compound, symmetry, method, lowest zone-center optical phonon frequency (negative if imaginary) [cm⁻¹]
W2MoNi, Fm-3m, EAM (force field), 189.5